Simulation summary

r2SCAN+rVV10, averaged at 300 K predicts that beta-tellurium monoiodide [No. 12] has a ⟨m_h*⟩ of 1.29 mₑ.